RbBiFe<sub>2</sub>O<sub>5</sub> in Cmc2<sub>1</sub>; r2SCAN+rVV10; unit cell volume (36 atoms) 538.9 Å³
Ag<sub>2</sub>ZnGeTe<sub>4</sub> in I-4; HSE; cell volume (Z = 2) 492.5 Å³
ZrTiHfN3 in Imm2; TM; cell volume 133.0 Å³; number of formula units Z 2
Ca<sub>2</sub>IrPtSn<sub>4</sub> in Amm2; r²SCAN; cell volume (Z = 2) 361.2 Å³
InGa<sub>2</sub>Sn<sub>3</sub> in I-4m2; GGA-PBE; unit cell volume 306.1 Å³; number of formula units Z 2
face-centered cubic copper; MACE-MPA-0 (machine-learned potential); volume of the unit cell 48.22 Å³; number of atoms in the cell 4
Cs<sub>2</sub>ZrTi<sub>3</sub>O<sub>9</sub> in P6<sub>3</sub>/m; r2SCANh; unit-cell volume 532.2 Å³; number of atoms in the cell 30; volume per atom 17.74 Å³
InAlP<sub>2</sub> in R3m; LDA; conventional cell volume (hexagonal axes) 537.0 Å³; number of formula units Z 6